Computed values

Formula & Space group & Case & Theory & Remark & Result \\
\hline
a-Hf0.7Sn0.3O1.71N0.19/4H-SiC insulator-semiconductor interface & - & - & r²SCAN with hybrid band edges & a learned potential made the glass; this method failed a lab check: barrier for electrons & electron barrier -0.401 eV \\
monoclinic RbNa3Ag2Bi2 & Pm, No. 6 & - & r²SCAN+rVV10 & - & hole mass (along b) 0.25 m_e; hole mass (along [101]) 1.6 m_e; hole mass (at 8° from [10−1]) 2.7 m_e \\
MgNi2Si2 & - & film, in (100) orientation,, thickness ≈ 11 Å, indices referred to the ordered cell, Sc substituted for the outermost Mg & PBEsol+DMFT & - & largest lasting moment of a d shell in the paramagnet 0.041 μB; largest instantaneous moment of a d shell 0.962 μB; mass enhancement of the quasiparticles 1.101 \\
monoclinic Ca3La2UP6 & C2/m, No. 12 & - & HSE06 & - & calculated band gap 1.21 eV \\